Calculated properties

Ba2SrC6F5 (P3m1) / r2SCAN / shear modulus: 51 GPa / Young's modulus: 132 GPa
Au₅Eu (P6/mmm, no. 191) / r2SCAN / shear modulus: 27.7 GPa / Young's modulus: 76.7 GPa / Poisson ratio: 0.38 / density: 15 g/cm³ / hydrostatic bulk modulus: 108 GPa / universal anisotropy index: 0.55
Re3FeIr2 (P-6m2) / r2SCAN / shear modulus: 175 GPa / Young's modulus: 447 GPa
Pt₄RhLa (Cmmm, no. 65) / r2SCAN / shear modulus: 80.2 GPa / Young's modulus: 211 GPa / Poisson ratio: 0.32 / density: 15.4 g/cm³ / hydrostatic bulk modulus: 193 GPa / universal anisotropy index: 0.16